Calculated properties

Calculations on cubic In$_3$La (space group Pm$\bar{3}$m) with r²SCAN+D4 yield a conventional cell volume (Z = 1) of 107.0 Å³.
Calculations on orthorhombic Bi$_4$Ca$_8$SO (space group Cmmm) with GGA-PBEsol yield a conventional cell volume of 788.7 Å³ and a number of atoms in the cell of 28.
Calculations on tetragonal NbSiAs (space group P4/nmm) with r²SCAN+rVV10 yield a conventional cell volume (Z = 2) of 96.53 Å³.
With GGA-PBE, we obtain for tetragonal SiSn (space group I$\bar{4}$m2) a conventional cell volume of 87.80 Å³ and a number of atoms in the cell of 4.
Calculations on Mn2Hf2ZrS8 (space group C2) with GAM yield a conventional cell volume of 584.6 Å³, a number of formula units Z of 2 and a volume per atom of 22.48 Å³.
Calculations on A15 IrV$_3$ (space group Pm$\bar{3}$n) with SevenNet-0 (machine-learned potential) yield a conventional cell volume of 109.6 Å³ and a number of formula units Z of 2.
Calculations on orthorhombic Nb$_2$TaGe$_6$ (space group C222) with PET-OMAD-S (machine-learned potential) yield a conventional cell volume of 285.3 Å³, a number of atoms in the cell of 18 and a volume per atom of 15.85 Å³.
With LDA, we obtain for orthorhombic AuCs$_2$P (space group Cmcm) a conventional cell volume of 499.2 Å³, a number of formula units Z of 4 and a volume per atom of 31.20 Å³.
With r²SCANh, we obtain for cubic TiS2 (space group Fd-3m) a conventional cell volume of 941.7 Å³, a number of atoms in the cell of 48 and a volume per atom of 19.62 Å³.
Calculations on trigonal In$_6$P$_2$AsSb$_3$ (space group P3m1) with AM05 yield a conventional cell volume of 367.0 Å³, a number of atoms in the cell of 12 and a volume per atom of 30.58 Å³.
Calculations on TiNbCN (space group R-3m) with r²SCAN+SOC yield a conventional cell volume (hexagonal axes) of 250.8 Å³ and a number of atoms in the cell of 24.
With PET-OMat-S (machine-learned potential), we obtain for hexagonal LaSrGe$_4$ (space group P6/mmm) a conventional cell volume of 152.2 Å³ and a number of atoms in the cell of 6.
With SevenNet-l3i5+D3(BJ) (machine-learned potential), we obtain for In2GaAlO6 (space group R3) a conventional cell volume (hexagonal axes) of 324.2 Å³ and a number of atoms in the cell of 30.
With mBEEF, we obtain for tetragonal Cr$_2$Nb$_3$ (space group P4/mmm) a conventional cell volume (Z = 2) of 150.0 Å³.
Calculations on orthorhombic CuLaBaSe$_2$S (space group Cmcm) with r²SCAN+rVV10 yield a conventional cell volume of 629.8 Å³, a number of formula units Z of 4 and a volume per atom of 26.24 Å³.
With PET-MAD-S 1.6 (machine-learned potential), we obtain for dolomite (MgCaC$_2$O$_6$) a conventional cell volume (hexagonal axes) of 319.5 Å³ and a number of atoms in the cell of 30.